Computed values

compound  symmetry  functional  result
Na$_4$Sn$_3$GeP$_4$  R3m, rhombohedral  r2SCAN+rVV10  cell volume V (hexagonal axes) 885.6 Å³; number of atoms in the cell 36
thorium indium arsenide Th$_2$InAs  P4/mmm, tetragonal  DFT-r2SCAN  cell volume V 120.2 Å³; number of formula units Z 1; volume per atom 30.04 Å³
InGaAsSb  Pmm2, orthorhombic  DFT-PBEsol  cell volume V 113.6 Å³; number of formula units Z 1
CdPbI4  C2/m  PET-OMat-S+D3(BJ) (machine-learned potential)  cell volume V 466.8 Å³; number of atoms in the cell 12
Y$_2$OSeF$_2$  R$\bar{3}$m, rhombohedral  DFT-r2SCAN  cell volume V (hexagonal axes, 36 atoms) 561.4 Å³
CaRhC  P42/mmc  DFT-r2SCAN  cell volume V 100.4 Å³; number of atoms in the cell 6; volume per atom 16.73 Å³
Na$_2$IrO$_3$ (sodium iridate)  C2/m, monoclinic  r2SCAN+D3  cell volume V (24 atoms) 265.9 Å³
kagome Fe$_3$Sn$_2$  -  r2SCAN+rVV10  cell volume V (hexagonal axes) 483.6 Å³; number of formula units Z 6